LAK run on CsCl-type LiAg (space group Pm-3m) finished: unit cell volume (2 atoms) = 34.37 Å³
r²SCAN+SOC run on La2Lu2PSbBi2 (space group P2/m, monoclinic) finished: unit cell volume (8 atoms) = 244.3 Å³
LAK run on W2Ag2CuAl3 (space group P4mm, tetragonal) finished: unit cell volume = 126.4 Å³, number of atoms in the cell = 8, volume per atom = 15.80 Å³
BEEF-vdW run on BeCd3S2Se2 (space group R3m, rhombohedral) finished: unit cell volume (hexagonal axes, Z = 3) = 604.4 Å³
r2SCAN meta-GGA run on Hf4Sb3 (space group I-43d, cubic) finished: unit cell volume (28 atoms) = 625.5 Å³
r2SCAN meta-GGA run on YCuPdIn (space group F-43m, cubic) finished: unit cell volume (Z = 4) = 299.9 Å³, volume per atom = 18.74 Å³
PET-OMat-S (machine-learned potential) run on Nb2CIn MAX phase finished: unit cell volume (8 atoms) = 128.9 Å³
r2SCAN meta-GGA run on CaLaPt2 (space group Amm2) finished: unit cell volume = 192.2 Å³, number of formula units Z = 2
DFT-LDA run on Cu (space group Fm-3m) finished: unit cell volume (4 atoms) = 43.26 Å³
rSCAN run on GeBiSbTe4 (space group I-4m2, tetragonal) finished: unit cell volume = 458.3 Å³, number of formula units Z = 2
GGA-PBEsol run on CdAg6Al (space group P4/mmm, tetragonal) finished: unit cell volume (8 atoms) = 134.3 Å³
HSE06 hybrid DFT run on Ag2CuAsTe4 (space group I-4, tetragonal) finished: unit cell volume (Z = 2) = 478.6 Å³
GGA-PBEsol run on BeAg2SnO4 (space group I-4, tetragonal) finished: unit cell volume (Z = 2) = 204.4 Å³
r²SCAN+rVV10 run on alpha-Hg2MoO4 (space group C2/c, monoclinic) finished: unit cell volume (28 atoms) = 450.5 Å³
r2SCAN meta-GGA run on CaLaGaAl (space group F-43m, cubic) finished: unit cell volume (Z = 4) = 419.8 Å³
MACE-MPA-0 (machine-learned potential) run on LaNi2PC (space group Cmcm, orthorhombic) finished: unit cell volume = 285.4 Å³, number of atoms in the cell = 20
PBE+D3(BJ) run on MoReS4 (space group P-6m2) finished: unit cell volume (Z = 1) = 102.1 Å³
r2SCAN meta-GGA run on Fr3K2AgP2 (space group R-3m) finished: unit cell volume (hexagonal axes, Z = 3) = 879.6 Å³, volume per atom = 36.65 Å³
PET-OMat-S (machine-learned potential) run on Fe4PdAl5 (space group P4/mmm, tetragonal) finished: unit cell volume = 123.5 Å³, number of atoms in the cell = 10
PET-MAD-S 1.6 (machine-learned potential) run on GaAlP2 (space group Ima2) finished: unit cell volume = 652.5 Å³, number of formula units Z = 8
SevenNet-l3i5 (machine-learned potential) run on InAlAsSb (space group R3m, rhombohedral) finished: unit cell volume (hexagonal axes) = 355.1 Å³, number of formula units Z = 3
AM05+U run on AgCuScAlS4 (space group I-4) finished: unit cell volume = 329.1 Å³, number of formula units Z = 2
r2SCAN meta-GGA run on BaCu4Ga6 (space group P-6m2, hexagonal) finished: unit cell volume (Z = 1) = 184.5 Å³
PBE+D3 run on InP finished: unit cell volume (Z = 4) = 209.4 Å³, volume per atom = 26.17 Å³